At the PBE level, Ba₂Sr₂Cu₁₃ (R3̄m) shows a total magnetic moment of 0.00 μB/formula unit. At the EV93 level, manganese(II) bromide (P6₃mc) (remark: another spin order may be lower) shows a magnetic moment of 5.00 μB/formula unit. According to r2SCAN, CrMn (P4/mmm) has a total magnetization of 0.2 μB per formula unit. At the r2SCAN level, MgCu2Be3 (P6/mmm) shows a total magnetic moment of 0.00 μB per formula unit.